DFT results

With DFT (r2SCAN), we obtain for Ru2AlSi [P4/mmm] an enthalpy of formation of -0.76 eV atom⁻¹.